Simulation summary

Task: estimate the r²SCAN result for MnNiS3 [R-3].
Answer: total magnetic moment 1.0 μB/formula unit